[DFT-r2SCAN] orthorhombic IrPtZn6 (Fmmm, No. 69): electronic density of states at the Fermi level N(E_F) = 0.31 per eV per atom
[DFT-HSE06] tetragonal zircon BiVO4 (I4_1/amd, No. 141), Y incorporated on the Bi sublattice, 1 of 6 replaced: theoretical widest gap in the density of states around E_F = 3.717 eV, theoretical energy separation between the highest filled and lowest empty states = 3.717 eV
[DFT-r2SCAN] triclinic SrYMnS4 (P-1, No. 2): closest Mn–S contact distance = 2.33 Å, closest Y–S contact distance = 2.72 Å, closest Sr–S contact distance = 2.91 Å
[r2SCAN+D3(BJ)] Bi4SSe3Te2 (R3m): lowest optical phonon frequency at Γ (imaginary shown as negative) = 15.97 cm⁻¹
[DFT-r2SCAN] triclinic Ni5IrZn2 (P-1, No. 2): closest Ni–Zn contact distance = 2.48 Å, nearest-neighbour Ni–Ni distance = 2.49 Å, closest Ni–Ir contact distance = 2.50 Å
[r2SCAN+rVV10] orthorhombic Sr2GaAlSe5 (Cmc2_1, No. 36): F_vib(50 K) = 27 meV atom⁻¹, F_vib(100 K) = 22 meV atom⁻¹, F_vib(200 K) = -1 meV atom⁻¹, F_vib(298 K) = -34 meV atom⁻¹, F_vib(600 K) = -181 meV atom⁻¹, F_vib(1000 K) = -435 meV atom⁻¹
[DFT-r2SCAN] MgPdZn2 (Pmmn): E_f = -0.4 eV per atom
[DFT-r2SCAN] cubic Cs2BaHgF6 (Fm-3m, No. 225): effective mass of electrons = 0.69 mₑ
[DFT-r2SCAN] SrMg2Ag (Cmcm), Ag and Mg on each other's sites, charge: 0: antisite pair formation energy (nearby sites) = 0.88 eV
[DFT-r2SCAN] rhombohedral Ca4Ag3In (R-3m, No. 166): width of the photon-energy range with hyperbolic dispersion = 0.00 eV, absorptive part ε_2 of the interband dielectric function averaged from 800 to 2500 nm = 48
[DFT-PBEsol] rhombohedral KBiSTe (R3m, No. 160): cell volume per atom = 31 Å³/atom
[DFT-r2SCAN] orthorhombic NiPtSi (Pnma, No. 62): closest Ni–Si contact distance = 2.29 Å, closest Pt–Si contact distance = 2.36 Å
[r2SCAN+U] orthorhombic CuGeO3 (Pbam, No. 55): magnetization M = 0.0 μ_B/atom
[DFT-HSE06] monoclinic Fe5MnCoNi5 (Cm, No. 8): theoretical band-gap energy = 0.0 eV
[r2SCAN with HSE06 band edges] orthorhombic BiMg2O2(PO4) (Pnma, No. 62), interstitial O, optimal growth conditions for forming the defect (remark: further charges may be stable): defect formation energy at the valence band maximum (q = +1) = 1.81 eV, defect formation energy at the valence band maximum (q = 0) = 2.85 eV, defect formation energy at the valence band maximum (q = -1) = 5.73 eV, defect formation energy at the valence band maximum (q = -2) = 7.93 eV
[evGW0@PBEsol] orthorhombic SnBrI (Pnma, No. 62), +0.5% (001) biaxial strain: theoretical band-gap energy = 3.4 eV